Computed values

At the hybrid DFT (HSE06) level, orthorhombic Nb<sub>3</sub>N<sub>2</sub> (space group #71) shows a magnetic moment of 0.00 μB per formula unit.
At the r2SCAN+U level, orthorhombic WOsCsO₆ (space group Imma) shows a net magnetic moment of 0.00 μB per formula unit.
At the r2SCANh level, orthorhombic Rb<sub>2</sub>Pd<sub>3</sub>S<sub>4</sub> (space group #69) shows a magnetic moment of 0.00 μB/formula unit.
According to DFT (r2SCAN), monoclinic Hf<sub>2</sub>TiVO<sub>8</sub> (space group #12) (remark: another spin order may be lower) has a net moment of 1.00 μB/formula unit.